[r2SCAN+rVV10] YSbS₃ in P2₁/m, at 600 K: median mean free path of heat carriers = 16 nm, κ-weighted median phonon speed = 2.4 km s⁻¹, median τ_ph (heat carriers) = 6.4 ps
[r2SCAN+rVV10] SrAs₄ in P4₁2₁2: convex hull distance ΔE_hull = 112 meV atom⁻¹, cohesive energy (E_coh) = 3.32 eV/atom, density ρ = 4.36 g/cm3
[r2SCAN+D3(BJ)-ATM] ordered In₀.₇₅Ga₀.₂₅Sb in Amm2: formation enthalpy = -0.20 eV/atom
[r2SCAN+rVV10] GaS in P6̄m2, at 300 K: v_median of heat carriers along the axis of smallest κ = 1.3 km s⁻¹, median lifetime of heat-carrying phonons along the direction of lowest thermal conductivity = 67 ps